chalcopyrite copper aluminum disulfide [I-42d] by rev-vdW-DF2 => volume of the conventional unit cell (Z = 4) 296.6 Å³, volume per atom 18.54 Å³
ZrN<sub>2</sub>O<sub>6</sub>F<sub>2</sub> [P-3m1] by rev-vdW-DF2 => volume of the conventional unit cell (Z = 1) 130.5 Å³, volume per atom 11.86 Å³
YLiOTe [P3m1] by DFT (r2SCAN) => volume of the conventional unit cell (4 atoms) 85.36 Å³, volume per atom 21.34 Å³
TiGe [P6<sub>3</sub>/mmc] by DFT (PBEsol) => unit cell volume 83.41 Å³, number of atoms in the cell 4
SrAg6As2 [P4/mmm] by PET-MAD-S 1.6 (machine-learned potential) => unit cell volume (Z = 1) 180.0 Å³, volume per atom 20.00 Å³
In<sub>4</sub>AlP<sub>3</sub>As<sub>2</sub> [Imm2] by DFT (PBEsol) => conventional cell volume 507.2 Å³, number of atoms in the cell 20
Fe<sub>3</sub>Rh<sub>3</sub>SiGe<sub>2</sub> [P-6] by SevenNet-l3i5 (machine-learned potential) => unit-cell volume (9 atoms) 128.0 Å³, volume per atom 14.22 Å³
Ta<sub>4</sub>MoCr [P4/mmm] by PET-OMat-S (machine-learned potential) => volume of the unit cell 100.1 Å³, number of atoms in the cell 6, volume per atom 16.69 Å³
Y2SiGe3 [C2221] by BEEF-vdW => volume of the unit cell (24 atoms) 515.8 Å³
Cu4WSe5 [P3] by r²SCAN+rVV10 => unit cell volume 776.0 Å³, number of atoms in the cell 40, volume per atom 19.40 Å³
NbNCl [Pmmn] by DFT (r2SCAN) => unit-cell volume (6 atoms) 111.2 Å³
GaB<sub>2</sub>N<sub>2</sub>P [P3m1] by DFT (PBEsol) => unit cell volume (Z = 1) 58.06 Å³
carbon ditelluride [P4<sub>2</sub>/mnm] by r²SCAN+D3(BJ) => unit cell volume 218.9 Å³, number of formula units Z 2
TiV2C3 [C2/m] by DFT (r2SCAN) => unit cell volume 222.5 Å³, number of atoms in the cell 24, volume per atom 9.270 Å³
monoclinic thallium cerium silver selenide (Tl2CeAg2Se4) [C2/m, no. 12] by r²SCAN+rVV10 => unit cell volume (Z = 2) 474.1 Å³
SrGe<sub>2</sub>O<sub>5</sub> [C2/c] by hybrid DFT (HSE06) => volume of the conventional unit cell (32 atoms) 385.3 Å³
thallium lead iodide [Pm-3m] by DFT (r2SCAN) => cell volume V 247.7 Å³, number of atoms in the cell 5
Ag<sub>2</sub>SnTe<sub>3</sub> [Imm2] by DFT (PBEsol) => unit-cell volume 388.7 Å³, number of formula units Z 2
PbRuO3 [P63mc] by MACE-MPA-0 (machine-learned potential) => cell volume 155.5 Å³, number of atoms in the cell 10
lithium dihydrogen phosphate [Pna2<sub>1</sub>] by DFT (r2SCAN) => unit cell volume 326.1 Å³, number of formula units Z 4
MgHfPdIn [F-43m] by DFT-LDA => conventional cell volume (16 atoms) 288.2 Å³
disilicon carbide [P-3m1] by GFN1-xTB (tight binding) => unit cell volume (Z = 2) 95.75 Å³
HfCuGe [I4/mmm] by DFT (r2SCAN) => cell volume 190.8 Å³, number of atoms in the cell 12
NiAu<sub>2</sub>GeO<sub>4</sub> [P2/m] by r²SCAN+U => unit cell volume (8 atoms) 95.36 Å³
La<sub>3</sub>MnAl<sub>3</sub>Ge<sub>2</sub> [P-62m] by DFT (r2SCAN) => conventional cell volume (9 atoms) 205.2 Å³, volume per atom 22.80 Å³
InGa<sub>3</sub>Te<sub>4</sub> [P3m1] by DFT-LDA => unit-cell volume 239.9 Å³, number of formula units Z 1, volume per atom 29.98 Å³
Zr<sub>2</sub>GaN [R-3m] by DFT-LDA => unit-cell volume (hexagonal axes) 184.9 Å³, number of atoms in the cell 12
CuCo<sub>2</sub>Ni [I-4m2] by DFT-LDA => conventional cell volume (Z = 2) 81.88 Å³
BaSrO<sub>4</sub> [I422] by DFT (PBE) => volume of the unit cell 186.0 Å³, number of formula units Z 2
Si<sub>3</sub>Ge<sub>5</sub> [R3m] by MACE-MPA-0 (machine-learned potential) => cell volume (hexagonal axes, 24 atoms) 532.9 Å³
NaCa<sub>3</sub>SnSb [Pmn2<sub>1</sub>] by DFT (r2SCAN) => unit cell volume (12 atoms) 368.3 Å³
Y<sub>2</sub>ScInN<sub>4</sub> [R3m] by MACE-MPA-0+D3(BJ) (machine-learned potential) => volume of the conventional unit cell (hexagonal axes) 316.8 Å³, number of formula units Z 3, volume per atom 13.20 Å³